Calculated properties

formula	space group	system	functional	mean isomer shift δ with respect to CaSnO3 or SnO2 [mm/s]
Ba3Zn2In2Sn4	No. 164	119Sn Mössbauer spectrum	r2SCAN meta-GGA	1.95
MgNbNi2Sn2	R3m	119Sn Mössbauer spectrum	r2SCAN meta-GGA	1.58
Pd3InSn2	No. 11	119Sn Mössbauer spectrum	r2SCAN meta-GGA	1.98
Sn2S3	P21/m	119Sn Mössbauer spectrum	r²SCAN+rVV10	2.43
YCoSn3	No. 107	119Sn Mössbauer spectrum	r2SCAN meta-GGA	2.07
Ni2IrSn4	R-3m	119Sn Mössbauer spectrum	r2SCAN meta-GGA	1.86
Sn6Te5Se	No. 12	119Sn Mössbauer spectrum	r²SCAN+rVV10	3.52